Calculated properties

r²SCAN+rVV10 run on monoclinic Ba2GaBiO [P2_1/m] finished: shear modulus = 20.1 GPa, elastic modulus (E) = 50.9 GPa, Poisson's ratio σ = 0.27, crystal density = 6.14 g/cm³, bulk modulus = 35.5 GPa, universal anisotropy factor AU = 0.76
r²SCAN run on cubic La3Al5O12 [Ia-3d] finished: Vzz(La) = -17.1 ×10²¹ V/m², ηQ(La) = 0.20, unsigned quadrupole coupling constant (QCC) of La = 85.4 MHz, highest ν_NQR(La) = 18.2 MHz, Vzz(O) = 4.15 ×10²¹ V/m², ηQ(O) = 0.67
GGA-PBEsol run on hexagonal SrAu2Al3 [P6/mmm] finished: formation energy per atom = -0.56 eV/atom
r²SCAN run on BaZnAl2 [R-3m], (11-20) surface, 4.3 Å film finished: γ_surf = 0.69 J/m2